First-principles data

PET-OMAD-S (machine-learned potential) gives TiRu2Ge [Fm-3m] a lowest ω_opt(Γ) (< 0 if imaginary) of 205.2 cm-1, a coefficient of linear expansion at 300 K averaged over the three principal axes of 7.567 ppm/°C, a Grüneisen parameter at 300 K of 1.840, a C_p(300 K) of 92.44 J/(mol K) and an entropy (298.15 K) of 106.72 J/(mol K).

r2SCAN gives Ni3AuO [Pm-3m] a convex hull distance ΔE_hull of 209 meV atom⁻¹, a cohesive energy of 4.30 eV per atom, a D(E_F) of 0.57 per eV per atom, an unenhanced Sommerfeld coefficient γ of 6.75 mJ/(mol K²), a mass density of 11.19 g/cm³ and a heat of formation with spin-orbit effects included of -0.264 eV per atom.

PBEsol+DMFT predicts that Cr3Bi2 [R-3m, No. 166] has a γ of 11.290 mJ/(mol K²).

r2SCAN+rVV10 gives amorphous Si89B6Ca5 oxynitride with 68% N (remark: a learned potential made the glass) a vibrational entropy at 300 K of 1.35 k_B per atom and an energy of zero-point motion of 110 meV atom⁻¹.

r2SCAN predicts that Mg2Ni3Ge [R-3m, No. 166] has a convex hull distance ΔE_hull of 0.0 meV atom⁻¹, a cohesive energy of 3.90 eV per atom, a D(E_F) of 0.38 per eV per atom, an unenhanced Sommerfeld coefficient γ of 5.34 mJ/(mol K²) and a mass density of 6.12 g/cm³.

r2SCAN predicts that IrPd7Pt4 [P-3m1, No. 164] has a convex hull distance ΔE_hull of 24 meV atom⁻¹, a cohesive energy of 4.89 eV per atom, a D(E_F) of 1.54 per eV per atom, an unenhanced Sommerfeld coefficient γ of 43.6 mJ/(mol K²), a mass density of 15.9 g/cm³ and a heat of formation with spin-orbit effects included of -0.012 eV per atom.

PBEsol+DMFT predicts that a CrCo5(100) slab [C2/m, No. 12] (t_film = 3.7 Å) has a γ of 88.62 mJ/(mol K²).

r2SCAN predicts that NbFeAl2 [P4/mmm] has a convex hull distance ΔE_hull of 103 meV atom⁻¹, a cohesive energy of 4.85 eV per atom, a D(E_F) of 0.48 per eV per atom, an unenhanced Sommerfeld coefficient γ of 4.48 mJ/(mol K²) and a mass density of 5.91 g/cm³.

PET-OMAD-S (machine-learned potential) gives GaAl5N6 [P31m, No. 157] a lowest ω_opt(Γ) (< 0 if imaginary) of 194.8 cm-1, a coefficient of linear expansion at 300 K averaged over the three principal axes of 3.349 ppm/°C, a Grüneisen parameter at 300 K of 0.780, a C_p(300 K) of 190.2 J/(mol K) and an entropy (298.15 K) of 136.6 J/(mol K).

r2SCAN+rVV10 predicts that Na3CrV2Te6 [C2/m] has a convex hull distance ΔE_hull of 8 meV atom⁻¹, a cohesive energy of 3.43 eV per atom, a D(E_F) of 0.31 per eV per atom, an unenhanced Sommerfeld coefficient γ of 8.8 mJ/(mol K²), a mass density of 5.30 g/cm³ and a heat of formation with spin-orbit effects included of -0.757 eV per atom.

PBEsol+DMFT predicts that ScTi2N3 [P-3m1] has a γ of 5.904 mJ/(mol K²).

r2SCAN+U gives Fe3W(PO4)6 [R3] a convex hull distance ΔE_hull of 83 meV atom⁻¹, a D(E_F) of 0.18 per eV per atom, an unenhanced Sommerfeld coefficient γ of 14.6 mJ/(mol K²), a mass density of 3.36 g/cm³ and a total DOS at the Fermi energy calculated with SOC of 0.18 per eV per atom.

PBEsol+DMFT gives W3MoN4 [Pm, No. 6] a γ of 14.832 mJ/(mol K²).

r2SCAN predicts that Rh4Ir2Pt3 [C2/m] has a convex hull distance ΔE_hull of 44 meV atom⁻¹, a cohesive energy of 5.90 eV per atom, a D(E_F) of 1.32 per eV per atom, an unenhanced Sommerfeld coefficient γ of 27.99 mJ/(mol K²), a mass density of 17.77 g/cm³ and a heat of formation with spin-orbit effects included of -0.007 eV per atom.

r2SCAN predicts that CaCdSn [P-62m] has a convex hull distance ΔE_hull of 14 meV atom⁻¹, a cohesive energy of 2.72 eV per atom, a D(E_F) of 0.11 per eV per atom, an unenhanced Sommerfeld coefficient γ of 0.75 mJ/(mol K²), a mass density of 5.67 g/cm³ and a heat of formation with spin-orbit effects included of -0.586 eV per atom.

r2SCAN gives Ca3Cu8 [Im-3m, No. 229] a convex hull distance ΔE_hull of 23 meV atom⁻¹, a cohesive energy of 3.49 eV per atom, a D(E_F) of 0.34 per eV per atom, an unenhanced Sommerfeld coefficient γ of 8.9 mJ/(mol K²) and a mass density of 5.68 g/cm³.